First-principles data

## InGa2Te3 in No. 12
HSE results
cell volume V (24 atoms): 847.7 Å³

## LiAlP2S6 in P-31c
r²SCAN+rVV10 results
volume of the conventional unit cell: 391.8 Å³
number of formula units Z: 2
volume per atom: 19.59 Å³